When Sr3TeSe2 (P-3m1, trigonal) is calculated with r2SCAN with spin–orbit coupling, the undoped electrical conductivity over relaxation time at 900 K is 4.1e-05 ×10¹⁸ per Ω m s.